According to BEEF-vdW, triclinic K6B2As3P (space group P1) has a formation energy of -0.4 eV/atom.
At the MACE-MPA-0 (machine-learned potential) level, cubic MgGa2Se4 (magnesium gallium selenide) (space group Fd-3m) (at the lattice parameters of MgSc2Se4) (remark: without LO-TO splitting) shows a highest zone-center phonon of 209 cm-1.